Q: What does PET-OMat-S (machine-learned potential) give for Hf2ZrGeO8 (R3m)?
A: The volume of the conventional unit cell (hexagonal axes) is 381.9 Å³, the number of formula units Z is 3 and the volume per atom is 10.61 Å³.